r2SCAN predicts that LaCu2Zn in P63/mmc, hexagonal (remark: metallic, and in good metals electrons carry most of the heat) has a B/G of 2.58, a longitudinal wave speed c_L of 4.02 km/s, a shear wave velocity of 2.03 km/s, a Debye sound velocity v_D of 2.28 km/s, a Debye temperature θ_D of 253 K and a κ_ph,min of 0.63 W m-1 K-1.
r2SCAN predicts that Ag2HgO2 in P43212, tetragonal has a B/G of 3.80, a longitudinal wave speed c_L of 2.81 km/s, a shear wave velocity of 1.24 km/s, a Debye sound velocity v_D of 1.40 km/s, a Debye temperature θ_D of 165 K and a κ_ph,min of 0.46 W m-1 K-1.
r2SCAN gives LaSn2 in Cmcm, orthorhombic (remark: metallic, and in good metals electrons carry most of the heat) a B/G of 1.95, a longitudinal wave speed c_L of 3.51 km/s, a shear wave velocity of 1.94 km/s, a Debye sound velocity v_D of 2.16 km/s, a Debye temperature θ_D of 206 K and a κ_ph,min of 0.42 W m-1 K-1.
r2SCAN predicts that Sr8Rh3TaO16 in I-4 has a B/G of 2.22, a longitudinal wave speed c_L of 5.97 km/s, a shear wave velocity of 3.17 km/s, a Debye sound velocity v_D of 3.54 km/s, a Debye temperature θ_D of 439 K and a κ_ph,min of 1.2 W m-1 K-1.
r2SCAN gives Sc4Mg3Ag in P4/mmm (remark: metallic, and in good metals electrons carry most of the heat) a B/G of 1.88, a longitudinal wave speed c_L of 5.45 km/s, a shear wave velocity of 3.04 km/s, a Debye sound velocity v_D of 3.38 km/s, a Debye temperature θ_D of 358 K and a κ_ph,min of 0.81 W m-1 K-1.
r2SCAN gives Sr3SiO5 in I4/mcm, tetragonal a B/G of 1.68, a longitudinal wave speed c_L of 5.95 km/s, a shear wave velocity of 3.43 km/s, a Debye sound velocity v_D of 3.81 km/s, a Debye temperature θ_D of 468 K and a κ_ph,min of 1.2 W m-1 K-1.
r2SCAN predicts that Sc2ZnGe2 in P4/mbm, tetragonal (remark: metallic, and in good metals electrons carry most of the heat) has a B/G of 1.57, a longitudinal wave speed c_L of 5.64 km/s, a shear wave velocity of 3.31 km/s, a Debye sound velocity v_D of 3.67 km/s, a Debye temperature θ_D of 416 K and a κ_ph,min of 0.99 W m-1 K-1.
r2SCAN+rVV10 gives Bi16Te3 in R-3m, rhombohedral (remark: metallic, and in good metals electrons carry most of the heat) a B/G of 1.96, a longitudinal wave speed c_L of 2.56 km/s, a shear wave velocity of 1.41 km/s, a Debye sound velocity v_D of 1.57 km/s, a Debye temperature θ_D of 143 K and a κ_ph,min of 0.28 W m-1 K-1.
r2SCAN gives AgCrTiS4 in I212121, orthorhombic a B/G of 3.29, a longitudinal wave speed c_L of 5.37 km/s, a shear wave velocity of 2.50 km/s, a Debye sound velocity v_D of 2.81 km/s, a Debye temperature θ_D of 313 K and a κ_ph,min of 0.80 W m-1 K-1.
r2SCAN+rVV10 gives C14H12Cl2O2 in P-1 a B/G of 2.69, a longitudinal wave speed c_L of 3.51 km/s, a shear wave velocity of 1.75 km/s, a Debye sound velocity v_D of 1.96 km/s, a Debye temperature θ_D of 271 K and a κ_ph,min of 0.84 W m-1 K-1.
r2SCAN+rVV10 predicts that Y4InSe3 in I4/mmm (remark: metallic, and in good metals electrons carry most of the heat) has a B/G of 1.66, a longitudinal wave speed c_L of 4.78 km/s, a shear wave velocity of 2.76 km/s, a Debye sound velocity v_D of 3.07 km/s, a Debye temperature θ_D of 311 K and a κ_ph,min of 0.67 W m-1 K-1.
r2SCAN+rVV10 predicts that Cu(SCN)2 in P-1, triclinic has a B/G of 2.00, a longitudinal wave speed c_L of 3.85 km/s, a shear wave velocity of 2.11 km/s, a Debye sound velocity v_D of 2.35 km/s, a Debye temperature θ_D of 274 K and a κ_ph,min of 0.69 W m-1 K-1.
r2SCAN gives cubic antiperovskite Ca3SiO a B/G of 1.18, a longitudinal wave speed c_L of 7.31 km/s, a shear wave velocity of 4.62 km/s, a Debye sound velocity v_D of 5.08 km/s, a Debye temperature θ_D of 551 K and a κ_ph,min of 1.2 W m-1 K-1.
r2SCAN+U predicts that NiSnO3 in R3c, rhombohedral has a B/G of 2.09, a longitudinal wave speed c_L of 6.85 km/s, a shear wave velocity of 3.70 km/s, a Debye sound velocity v_D of 4.13 km/s, a Debye temperature θ_D of 553 K and a κ_ph,min of 1.6 W m-1 K-1.
r2SCAN gives LaIrZn11 in C2/m, monoclinic (remark: metallic, and in good metals electrons carry most of the heat) a B/G of 2.06, a longitudinal wave speed c_L of 4.38 km/s, a shear wave velocity of 2.38 km/s, a Debye sound velocity v_D of 2.66 km/s, a Debye temperature θ_D of 315 K and a κ_ph,min of 0.81 W m-1 K-1.
r2SCAN predicts that Pd7AuTe2 in I4/mmm, tetragonal (remark: metallic, and in good metals electrons carry most of the heat) has a B/G of 5.42, a longitudinal wave speed c_L of 3.92 km/s, a shear wave velocity of 1.51 km/s, a Debye sound velocity v_D of 1.71 km/s, a Debye temperature θ_D of 194 K and a κ_ph,min of 0.56 W m-1 K-1.
r2SCAN+U gives KVHSe2O7 in P21/m, monoclinic a B/G of 1.66, a longitudinal wave speed c_L of 4.32 km/s, a shear wave velocity of 2.50 km/s, a Debye sound velocity v_D of 2.77 km/s, a Debye temperature θ_D of 344 K and a κ_ph,min of 0.90 W m-1 K-1.
r2SCAN gives Nb3Ir2Pt in P4/mmm, tetragonal (remark: metallic, and in good metals electrons carry most of the heat) a B/G of 2.39, a longitudinal wave speed c_L of 5.26 km/s, a shear wave velocity of 2.73 km/s, a Debye sound velocity v_D of 3.05 km/s, a Debye temperature θ_D of 361 K and a κ_ph,min of 0.94 W m-1 K-1.
r2SCAN gives Rh2AuGe in P4/mmm, tetragonal (remark: metallic, and in good metals electrons carry most of the heat) a B/G of 3.26, a longitudinal wave speed c_L of 4.54 km/s, a shear wave velocity of 2.12 km/s, a Debye sound velocity v_D of 2.39 km/s, a Debye temperature θ_D of 290 K and a κ_ph,min of 0.81 W m-1 K-1.
r2SCAN predicts that La4Pd3Sn in Pmm2, orthorhombic (remark: metallic, and in good metals electrons carry most of the heat) has a B/G of 3.54, a longitudinal wave speed c_L of 3.46 km/s, a shear wave velocity of 1.57 km/s, a Debye sound velocity v_D of 1.77 km/s, a Debye temperature θ_D of 174 K and a κ_ph,min of 0.40 W m-1 K-1.
r2SCAN+rVV10 predicts that Ba3Si2P4 in C2/c has a B/G of 1.74, a longitudinal wave speed c_L of 4.64 km/s, a shear wave velocity of 2.65 km/s, a Debye sound velocity v_D of 2.95 km/s, a Debye temperature θ_D of 288 K and a κ_ph,min of 0.60 W m-1 K-1.
r2SCAN+U predicts that CaSc2VO6 in P1, triclinic has a B/G of 2.30, a longitudinal wave speed c_L of 8.23 km/s, a shear wave velocity of 4.32 km/s, a Debye sound velocity v_D of 4.83 km/s, a Debye temperature θ_D of 632 K and a κ_ph,min of 1.8 W m-1 K-1.
r2SCAN gives K2NiF4-type Rb2MgF4 a B/G of 2.06, a longitudinal wave speed c_L of 4.42 km/s, a shear wave velocity of 2.40 km/s, a Debye sound velocity v_D of 2.67 km/s, a Debye temperature θ_D of 315 K and a κ_ph,min of 0.80 W m-1 K-1.
r2SCAN gives LaPt2Cu in R-3m a B/G of 2.74, a longitudinal wave speed c_L of 4.09 km/s, a shear wave velocity of 2.03 km/s, a Debye sound velocity v_D of 2.27 km/s, a Debye temperature θ_D of 256 K and a κ_ph,min of 0.65 W m-1 K-1.